{"compound": "Tl2ScGaCl6", "space_group": "#148", "method": "r2SCAN+rVV10", "abs(CQ) for Cl [MHz]": 9.50, "position of the highest-frequency peak in the chlorine NQR spectrum [MHz]": 4.76}